Calculated properties

crystal & symmetry & theory & result \\
\hline
orthorhombic RuYSi2 & Pnma & r²SCAN & volume of the unit cell 277.6 Å³; number of formula units Z 4 \\
cubic Zn6Mo & Fm-3m & GGA-PBEsol & volume of the conventional unit cell 435.5 Å³; number of formula units Z 4; volume per atom 15.55 Å³ \\
tetragonal Mg3K3H2F7 & P4/mmm & HSE06 & unit-cell volume 192.9 Å³; number of formula units Z 1 \\
tetragonal Zn4Zr4Cd3Mg & I4mm & r2SCAN+SOC & conventional cell volume 464.4 Å³; number of formula units Z 2 \\